CaPbZn2F8 [#82] by r²SCAN shifted to the HSE06 gap → long-wavelength index of refraction 1.59, ion-clamped dielectric constant 2.52, index of refraction n for 589 nm light 1.60, birefringence Δn at long wavelengths 0.005, birefringence at 589 nm 0.006, Abbe number 53
Ba3Rh2RuO9 [#160] by r²SCAN shifted to the HSE06 gap → long-wavelength index of refraction 2.82, ion-clamped dielectric constant 7.95, index of refraction n for 589 nm light 2.91, birefringence Δn at long wavelengths 0.794, birefringence at 589 nm 0.319, direct absorption onset at α = 1 μm⁻¹ 1.51 eV